First-principles data

Compound; Symmetry; Case; experiment; Functional; Remark; Result
Bi2 F2 O1 Sr2 Ti2; I4/mmm, tetragonal; dilute substitutional boron impurity at the oxygen site (BO); -; DFT (r2SCAN); with a chemical potential of -5.67 eV for the replaced atom; ΔH_sol (elemental solute reference) 0.32 eV
Ge1 Mn1 Ta4; P4/mcc, tetragonal; -; -; DFT (r2SCAN); -; "5d orbital population per Ta atom (occupied states) 4.0; occupied Ta 5d band centre relative to EF -2.16 eV; 3d orbital population per Mn atom (occupied states) 5.7; occupied Mn 3d band centre relative to EF -2.31 eV; 4s orbital population per Ge atom (occupied states) 1.3; occupied Ge 4s band centre relative to EF -9.84 eV"
As2 C2 Nb3 Ti1; P3m1, trigonal; -; -; DFT (r2SCAN); -; "stiffness coefficient c11 351 GPa; stiffness coefficient c12 113 GPa; stiffness coefficient c13 146 GPa; stiffness coefficient c33 365 GPa; stiffness coefficient c44 175 GPa; stiffness coefficient c14 3.1 GPa"
MgAl2Se4; I-42m; -; -; DFT (PBEsol); -; ε(0) 8.3
As1 Nb1 Ru1; F-43m, cubic; -; -; DFT (LDA); -; frequency of the lowest Γ-point optical mode (negative values denote imaginary frequencies) 205.8 1/cm
Nb1 Ti1 Zn6; P4/mmm, tetragonal; -; -; DFT (r2SCAN); -; "electric field gradient (EFG) Vzz at titanium nuclei -0.21 ×10²¹ V/m²; ηQ(Ti) 0.00; absolute value of the nuclear quadrupole coupling constant of titanium 1.23 MHz; highest ν_NQR(Ti) 0.263 MHz; electric field gradient (EFG) Vzz at niobium nuclei -0.60 ×10²¹ V/m²; ηQ(Nb) 0.00"
rutile stannic oxide; -; vacancy–antimony defect pair (VO–SbSn); -; DFT (r2SCAN); -; "ΔE relative to the closest pair (lowest found, q = +3, d = 3.61 Å) -0.42 eV; ΔE relative to the closest pair (lowest found, q = +3, d = 3.81 Å) -0.29 eV; ΔE relative to the closest pair (lowest found, q = +3, d = 4.26 Å) -0.51 eV; ΔE relative to the closest pair (lowest found, q = +3, d = 4.67 Å) -0.29 eV; ΔE relative to the closest pair (lowest found, q = +3, d = 4.83 Å) -0.49 eV"
P3 S4 Y8; R-3m, rhombohedral; -; -; DFT (r2SCAN); -; "ρ 4.48 g/cm3; E_hull (compound itself excluded from the hull) 16 meV per atom; E_coh 5.67 eV atom⁻¹; DOS at EF 0.37 per eV per atom"
Bi1 Hf1 O6 Ta1; Pna21, orthorhombic; -; -; hybrid DFT (HSE06); -; computed minimum vertical gap between the valence and conduction bands 4.99 eV
HfSSe/SnS vdW heterojunction; -; -; -; r²SCAN+rVV10 with HSE06 band edges; this method failed a lab check: barrier for holes; VBO (SnS relative to HfSSe) 0.897 eV
Ag2 Mn3 O14 P4; P-1, triclinic; -; -; r²SCAN+U; -; magnetic moment per atom 0.00 μB per atom
4H-silicon carbide; -; gallium–chlorine defect pair (GaSi–ClC); -; DFT (r2SCAN); -; "(2+/+) defect level above the top of the valence band 1.72 eV; (+/0) defect level above the top of the valence band 2.08 eV; (0/-) defect level above the top of the valence band 2.51 eV; (-/2-) defect level above the top of the valence band 2.70 eV"
Ag4 Ca1 Cd1 S4; C2/m, monoclinic; -; -; DFT (LDA); -; bulk elastic modulus 91 GPa
Mo4 V4 W3; I4/mmm, tetragonal; -; -; DFT (r2SCAN); -; cell volume per atom 14.8 Å^3/atom
high-temperature hexagonal barium monoaluminate; -; +1.5% uniaxial strain parallel to [0001]; unstrained BaAl2O4 (P63): refractive index 1.683 (at 589 nm); HSE06+BSE; -; refractive index at 589 nm including excitonic effects 1.792
C17H16ClNO2; P-1; -; -; r²SCAN+rVV10; -; "n-type DOS effective mass 4.2 m0; NC (300 K) 2.1e+20 cm⁻³; energy distance from the lowest conduction band to the next 0.13 eV; effective mass (holes) 38 m0; density of states effective mass of holes 16 m0; effective density of states in the valence band at 300 K 1.6e+21 cm⁻³"